DFT results

crystal & space group & system & method & result \\
\hline
Ca$_4$YZn$_5$ & P4/mmm & - & r²SCAN & electrons per atom (filled shells, Y 4d) 2.7; band centre from the Fermi level (filled shells, Y 4d) -1.69 eV; electrons per atom (filled shells, Zn 3d) 10; band centre from the Fermi level (filled shells, Zn 3d) -7.16 eV \\
quartz-type BAsO4 & P3121 & at 600 K & r²SCAN & lattice thermal conductivity within one 100 nm grain (a) 3.0 W/(m K); lattice thermal conductivity within one 100 nm grain (b) 3.0 W/(m K); lattice thermal conductivity within one 100 nm grain (c) 5.2 W/(m K) \\